MS2 predicts that K2NaSb (P63mc) has a unit cell volume (8 atoms) of 311.0 Å³.
PBE predicts that IrNiSi2 (iridium nickel silicide) (Pmc21) has a conventional cell volume of 107.2 Å³ and a number of formula units Z of 2.
r2SCAN predicts that In9B (indium boride) (C2/m) has a unit cell volume (Z = 16) of 3893 Å³ and a volume per atom of 24.33 Å³.
PET-OMat-S (machine-learned potential) predicts that the Sc-Cu-Pb compound ScCuPb (P-62m) has a cell volume (9 atoms) of 183.0 Å³.
r2SCAN gives the Sc-Ga compound Sc2Ga3 (Fdd2) a unit cell volume (40 atoms) of 731.6 Å³.
r2SCAN gives KRbMnF5 (potassium rubidium manganese fluoride) (Pmmm) a unit-cell volume (Z = 1) of 142.7 Å³.
PET-OMat-S+D3(BJ) (machine-learned potential) gives Ga2S2Te (I41md) a unit cell volume of 500.0 Å³ and a number of formula units Z of 4.
optPBE-vdW gives PoSe2 (C2/m) a unit cell volume of 182.2 Å³, a number of formula units Z of 2 and a volume per atom of 30.37 Å³.
PET-OMat-S (machine-learned potential) predicts that Ge7SSe5Te (R3m) has a unit-cell volume (hexagonal axes, Z = 3) of 1014 Å³.
PET-OMat-S (machine-learned potential) gives spinel ZnGa2O4 a volume of the unit cell of 606.3 Å³, a number of atoms in the cell of 56 and a volume per atom of 10.83 Å³.
EAM (force field) gives the Pt-Ag-Cu-Al compound PtAgCu5Al (R3m) a unit cell volume (hexagonal axes) of 320.6 Å³ and a number of atoms in the cell of 24.
PBEsol predicts that Ga3Al2P4Sb (R3m) has a volume of the conventional unit cell (hexagonal axes) of 653.2 Å³ and a number of formula units Z of 3.
optPBE-vdW predicts that the Sc-Au-Sn compound ScAuSn (P63mc) has a unit-cell volume (Z = 2) of 132.3 Å³ and a volume per atom of 22.06 Å³.
r2SCAN+D3(BJ)-ATM predicts that the Sr-Pd-In compound Sr2Pd2In3 (C2/m) has a volume of the conventional unit cell of 347.9 Å³ and a number of atoms in the cell of 14.
r2SCAN+rVV10 gives Cd(OH)F (R3m) a cell volume V (hexagonal axes) of 151.8 Å³ and a number of formula units Z of 3.
PBEsol gives Cd3ZnS2Se2 (Pm) a unit cell volume of 199.9 Å³, a number of atoms in the cell of 8 and a volume per atom of 24.98 Å³.
rVV10 predicts that CsSCN (Pnma) has a conventional cell volume (Z = 4) of 407.2 Å³.
MACE-MPA-0 (machine-learned potential) predicts that TaVN2 (P-3m1) has a unit-cell volume (Z = 3) of 119.4 Å³.
LDA predicts that P2O3 (R3m) has a cell volume (hexagonal axes, Z = 3) of 241.6 Å³.
PBEsol gives Mg2Zn4S5Te (P3) a unit cell volume (12 atoms) of 259.2 Å³.
r2SCAN gives YSiBO5 (P3121) a volume of the unit cell of 250.3 Å³ and a number of atoms in the cell of 24.
PBEsol gives the Zr-Ti-Sn compound ZrTiSn2 (Pmn21) a unit cell volume (8 atoms) of 168.2 Å³ and a volume per atom of 21.03 Å³.
GAM gives PbHg4SeTe4 (R3m) a volume of the unit cell (hexagonal axes, Z = 3) of 1209 Å³.
r2SCAN gives TaCu6Ga4Al2 (Immm) a unit cell volume (26 atoms) of 351.3 Å³.
PBE predicts that YGa3Te4 (I422) has a cell volume of 433.1 Å³ and a number of formula units Z of 2.
PBEsol gives Cs2YAgCl6 (cesium yttrium silver chloride) (Fm-3m) a unit cell volume of 1180 Å³ and a number of formula units Z of 4.
rVV10 gives α-Al2O3 (R-3c) a unit cell volume (hexagonal axes, Z = 6) of 265.2 Å³.
r2SCAN predicts that CaY2TiO6 (calcium yttrium titanium oxide) (R3) has a cell volume V (hexagonal axes) of 395.0 Å³, a number of formula units Z of 3 and a volume per atom of 13.17 Å³.
Stillinger-Weber (force field) gives ZnHgTe2 (P-4m2) a cell volume of 123.7 Å³ and a number of formula units Z of 1.
MACE-MPA-0 (machine-learned potential) predicts that Ba2CuAuO4 (P4/mmm) has a volume of the unit cell of 141.1 Å³ and a number of atoms in the cell of 8.
PBEsol predicts that alpha-PbO2-type SnO2 has a conventional cell volume of 143.6 Å³ and a number of atoms in the cell of 12.
HSE03 predicts that Mg2OsRuO8 (magnesium osmium ruthenium oxide) (P2) has a unit cell volume of 129.3 Å³ and a number of atoms in the cell of 12.